Calculated properties

| Formula | Symmetry | Theory | Remark | Result |
|---|---|---|---|---|
| Ta₆V₃Ni₃C₂ | Imm2 | DFT-r2SCAN | - | volume of the conventional unit cell 755.4 Å³; number of atoms in the cell 56 |
| HIO | Pnma | r2SCAN+D4 | - | volume of the conventional unit cell 258.0 Å³; number of atoms in the cell 12; volume per atom 21.50 Å³ |
| MoRu₄Co | R3 | PET-OMat-S (machine-learned potential) | - | volume of the conventional unit cell (hexagonal axes) 243.5 Å³; number of formula units Z 3 |
| BiSbSe₄ | Cmmm | DFT-PBEsol | - | volume of the conventional unit cell (Z = 2) 357.0 Å³ |
| MgCdZnS₃ | P3m1 | PET-OMAD-S (machine-learned potential) | - | volume of the conventional unit cell (Z = 1) 132.6 Å³; volume per atom 22.10 Å³ |
| Cd₄ZnHgSe₆ | P1 | DFT-HSE06 | - | volume of the conventional unit cell (12 atoms) 336.1 Å³ |
| BaCoSiO₄ | Cc | DFT-PBEsol | - | volume of the conventional unit cell 410.2 Å³; number of formula units Z 4 |
| Li2AuCl | Fm-3m | rSCAN | - | volume of the conventional unit cell 295.3 Å³; number of formula units Z 4 |
| MoBr₂F₂ | Cmce | r2SCAN+rVV10 | - | volume of the conventional unit cell 462.2 Å³; number of atoms in the cell 20 |
| BaPbZr₂O₆ | Pmm2 | MACE-MPA-0 (machine-learned potential) | - | volume of the conventional unit cell 153.5 Å³; number of formula units Z 1 |
| As₂SeS₂ | R3̄m | optB86b-vdW | - | volume of the conventional unit cell (hexagonal axes, 15 atoms) 320.6 Å³ |
| TiW | Cmmm | DFT-r2SCAN | - | volume of the conventional unit cell 64.22 Å³; number of atoms in the cell 4; volume per atom 16.05 Å³ |
| Rh₇Co | Fm3̄m | DFT-HSE06 | not the ground state | volume of the conventional unit cell 430.6 Å³; number of atoms in the cell 32 |
| Ga4SeS5 | Cm | vdW-DF3-opt1 | - | volume of the conventional unit cell (20 atoms) 408.5 Å³; volume per atom 20.42 Å³ |
| Ba₂B₃O₄F₅ | P2₁ | DFT-r2SCAN | - | volume of the conventional unit cell 328.2 Å³; number of atoms in the cell 28 |
| Nb₃V₃Ir₂ | R32 | DFT (LDA) | - | volume of the conventional unit cell (hexagonal axes, Z = 3) 354.4 Å³ |
| Rh₂IrPt₉ | P4/mmm | DFT-r2SCAN | - | volume of the conventional unit cell 179.3 Å³; number of formula units Z 1; volume per atom 14.94 Å³ |
| Zr₆BSnSi | P6̄2m | DFT-PBEsol | - | volume of the conventional unit cell 345.9 Å³; number of atoms in the cell 18 |
| hexagonal Na₃Sb | P6₃/mmc | PBE+D3(BJ) | - | volume of the conventional unit cell 222.9 Å³; number of formula units Z 2 |
| K₃LiGe₂Si₂ | Pnma | DFT-r2SCAN | - | volume of the conventional unit cell 923.8 Å³; number of formula units Z 4 |
| Y₂C | R3̄m | vdW-DF3-opt2 | - | volume of the conventional unit cell (hexagonal axes, 9 atoms) 201.7 Å³ |
| Ti₂NbIn | Cmcm | DFT-PBEsol | - | volume of the conventional unit cell (16 atoms) 281.1 Å³; volume per atom 17.57 Å³ |
| TiO₂ | P3₂21 | PET-OMAD-S (machine-learned potential) | - | volume of the conventional unit cell (9 atoms) 176.4 Å³; volume per atom 19.60 Å³ |
| InSnBi | I4mm | PET-OMat-S (machine-learned potential) | - | volume of the conventional unit cell (Z = 2) 177.0 Å³; volume per atom 29.51 Å³ |
| GaInN2 | R-3m | PET-OMAD-S+D3(BJ) (machine-learned potential) | - | volume of the conventional unit cell (hexagonal axes) 129.2 Å³; number of atoms in the cell 12 |
| La₆In₂AlGe | F222 | DFT-HSE06 | - | volume of the conventional unit cell (Z = 4) 1225 Å³ |
| C₁₆H₁₀ZnN₄O₂ | P1̄ | rVV10 | - | volume of the conventional unit cell (33 atoms) 325.6 Å³ |
| GdAl₂₃Si₆O₄₈ | Pm | DFT-r2SCAN | - | volume of the conventional unit cell 748.8 Å³; number of formula units Z 1 |
| Cd₆PtAg | Amm2 | r2SCAN+D3(BJ) | - | volume of the conventional unit cell 321.6 Å³; number of atoms in the cell 16; volume per atom 20.10 Å³ |
| Cu(CO)(PF₆) | P2₁3 | r2SCAN+U+rVV10 | - | volume of the conventional unit cell 613.2 Å³; number of atoms in the cell 40 |
| SrCd₂As₂ | P3̄m1 | DFT-r2SCAN | - | volume of the conventional unit cell 129.5 Å³; number of atoms in the cell 5 |
| AgPaCl₆ | C2/m | r2SCAN+rVV10 | - | volume of the conventional unit cell (Z = 2) 437.9 Å³ |